Computed values

## BeP2N4 [R-3], at 600 K
DFT-r2SCAN results
frequency at which the normalised accumulated lattice thermal conductivity for 100 nm crystallites reaches 50%: 177 1/cm
frequency at which the normalised accumulated lattice thermal conductivity for 100 nm crystallites reaches 90%: 433 1/cm

## β-V2N [P-31m]
r2SCAN+rVV10 results
enthalpy of formation: -1.1 eV per atom
experiment: formation enthalpy = -264.5 kJ/mol, or -0.9138 eV/atom (298 K)

## Cs3Mn2I8 [R-3m]
r2SCAN+U+rVV10 results
magnetization M: 0.7 μB/atom

## YCu2O4 [C2/c], at 600 K
DFT-r2SCAN results
50% thermal conductivity accumulation frequency: 77 1/cm
90% thermal conductivity accumulation frequency: 181 1/cm

## BaCa2V2O8 [R-3], holes
HSE06 with spin–orbit coupling results
remark: The holes are so heavy that they may hop rather than move in bands, which the calculation assumes
maximum PF/τ at room temperature: 24 ×10¹⁰ W/(m K² s)
maximum PF/τ at 600 K: 26 ×10¹⁰ W/(m K² s)
maximum PF/τ at 900 K: 25 ×10¹⁰ W/(m K² s)

## Ba4Ti3O10 [Fmm2], at T = 300 K
DFT-r2SCAN results
median free path of the heat carriers: 24 nm
median velocity of the phonons responsible for heat conduction: 2.9 km/s
median heat-carrier lifetime: 8.6 ps

## GeTe3 [P4/mmm]
DFT-PBEsol results
remark: doubtful: the k-mesh, or the interpolation on it, may be too coarse
D(E) averaged from about 0.2 eV below to about 0.2 eV above E_F: 0.387 states/eV per atom
mean Fermi speed: 11.56 10⁵ m/s

## hexagonal lanthanum(0001)/zircon-type hafnium silicate (101) junction
r2SCAN+rVV10 results
remark: this method failed a lab check: work of separation
work of separation: 1.74 J m⁻²